Simulation summary

Ni2SeTe in P-3m1 was studied in GGA-PBE, where its volume of the conventional unit cell (8 atoms) equals 135.9 Å³.

Within PBE0, K2ZnSn2Se6 in P4/ncc is found to have a volume of the conventional unit cell (44 atoms) of 1388 Å³ and a volume per atom of 31.55 Å³.

Within vdW-DF3-opt2, In5AlAs3Bi3 in P3m1 is found to have a volume of the conventional unit cell of 392.3 Å³ and a number of atoms in the cell of 12.

Within r2SCAN meta-GGA, Zn$_5$Au$_3$ in Cmmm, No. 65 is found to have a volume of the conventional unit cell (16 atoms) of 245.3 Å³.

HfCr6Ge6 in P6/mmm was studied in GGA-PBE, where its volume of the conventional unit cell (Z = 1) equals 182.4 Å³ and its volume per atom equals 14.03 Å³.

IrSrNaH$_6$ in F$\bar{4}$3m, No. 216 was studied in r2SCAN meta-GGA, where its volume of the conventional unit cell equals 413.6 Å³ and its number of atoms in the cell equals 36.

Within HSE06 hybrid DFT, TiLaAs$_2$ in R$\bar{3}$m, No. 166 is found to have a volume of the conventional unit cell (hexagonal axes, 12 atoms) of 267.2 Å³.

Within r2SCAN+rVV10, CuMn5Te8 in F-43m is found to have a volume of the conventional unit cell of 1494 Å³, a number of atoms in the cell of 56 and a volume per atom of 26.67 Å³.

Au$_3$CuPt$_2$La$_3$ in P$\bar{6}$2m, No. 189 was studied in r2SCAN meta-GGA, where its volume of the conventional unit cell equals 198.9 Å³ and its number of formula units Z equals 1.

Pb$_4$SeTe$_3$ in R$\bar{3}$m, No. 166 was studied in GGA-PBE, where its volume of the conventional unit cell (hexagonal axes) equals 815.6 Å³ and its number of atoms in the cell equals 24.

TiZr$_2$HfO$_8$ in Cmmm, No. 65 was studied in r2SCAN meta-GGA, where its volume of the conventional unit cell equals 291.4 Å³, its number of formula units Z equals 2 and its volume per atom equals 12.14 Å³.

Within HSEsol, CdSnTeO6 in P312 is found to have a volume of the conventional unit cell (9 atoms) of 113.2 Å³ and a volume per atom of 12.58 Å³.

Within r2SCAN+rVV10, Be$_3$ZnSe$_4$ in Pmn2$_1$, No. 31 is found to have a volume of the conventional unit cell (Z = 2) of 292.8 Å³.

rock-salt BaS was studied in PBE+D3 (remark: doubtful), where its volume of the conventional unit cell equals 259.2 Å³, its number of atoms in the cell equals 8 and its volume per atom equals 32.40 Å³.

Zn4S2SeTe in Pm was studied in PET-OMAD-S (machine-learned potential), where its volume of the conventional unit cell equals 176.7 Å³ and its number of atoms in the cell equals 8.

In$_2$LaSe$_4$ in R$\bar{3}$m, No. 166 was studied in rev-vdW-DF2, where its volume of the conventional unit cell (hexagonal axes, Z = 3) equals 676.4 Å³.

CaCrP2O7 in Cc was studied in r2SCAN+U, where its volume of the conventional unit cell (Z = 4) equals 540.8 Å³.

Within SCAN, CdScS2 in R-3m is found to have a volume of the conventional unit cell (hexagonal axes, 12 atoms) of 242.1 Å³.

Within rVV10, Bi$_3$SbSe$_2$Te$_4$ in Pm, No. 6 is found to have a volume of the conventional unit cell of 336.1 Å³ and a number of formula units Z of 1.

Within HSE06 hybrid DFT, Ti$_3$Se in R$\bar{3}$c, No. 167 is found to have a volume of the conventional unit cell (hexagonal axes) of 440.4 Å³ and a number of atoms in the cell of 24.

Within r2SCAN meta-GGA, K4ZnO3 in Cc is found to have a volume of the conventional unit cell of 622.4 Å³, a number of formula units Z of 4 and a volume per atom of 19.45 Å³.

Sn$_2$CuNi$_8$Co in P3m1, No. 156 was studied in HISS (remark: doubtful: the cell isn't fully relaxed), where its volume of the conventional unit cell equals 151.0 Å³ and its number of atoms in the cell equals 12.

Within GGA-PBEsol, CoTi in Immm, No. 71 is found to have a volume of the conventional unit cell of 153.0 Å³ and a number of formula units Z of 6.

Within r2SCAN meta-GGA, CaGeO$_4$ in P1, No. 1 is found to have a volume of the conventional unit cell (Z = 12) of 1045 Å³.